| Crystal | Space group | Functional | Splitting of the top two valence bands [eV] |
|---|---|---|---|
| NaLa5Se8 | I-4 | r2SCAN+rVV10 | 0.00 |
| Li5SiP3 | #9 | r²SCAN | 0.16 |
| rubidium silver zirconium telluride (RbAgZrTe3) | #11 | r2SCAN+rVV10 | 0.22 |
| gallium aluminum arsenide (GaAl3As4) | #215 | r²SCAN | 0.00 |
| yttrium aluminum fluoride (YAlF6) | #225 | r²SCAN | 0.00 |
| ZrInCuSeS2 | #63 | r²SCAN | 0.00 |
| RbH3Se2 | #36 | r2SCAN+rVV10 | 0.00 |
| RaZnCO3F2 | #176 | r²SCAN | 0.00 |
| potassium lithium titanium telluride (KLiTiTe3) | #11 | r2SCAN+rVV10 | 0.11 |
| NaTaTeO6 | P-31c | r²SCAN | 0.00 |
| barium yttrium scandium telluride (Ba2YScTe5) | #36 | r2SCAN+rVV10 | 0.13 |
| Al2O3 (alumina) | #60 | r²SCAN | 0.06 |
| PON (phosphorus oxynitride) | #24 | r²SCAN | 1.81 |
| InSeO3F | #11 | r²SCAN | 0.00 |
| HfK2SeS2 | #63 | r2SCAN+rVV10 | 0.35 |
| indium aluminum sulfide (InAlS2) | #15 | r2SCAN+rVV10 | 0.83 |